Calculated properties

Crystal; Symmetry; Case; Method; Upper cut-off frequency enclosing 50% of the integrated spectral thermal conductivity κ(ω) for 100 nm grains [cm⁻¹]; Upper cut-off frequency enclosing 90% of the integrated spectral thermal conductivity κ(ω) for 100 nm grains [cm⁻¹]
orthorhombic KMnBr3; Pnma; for T = 300 K; r2SCAN+U+rVV10; 41; 107
Zr2N2S; P63/mmc; at 600 K; DFT (r2SCAN); 130; 278
B8O; Cm; at 300 K; DFT (r2SCAN); 233; 439
monoclinic K2Co(CO3)2·4H2O; P2_1/c; for T = 300 K; r2SCAN+U+rVV10; 47; 160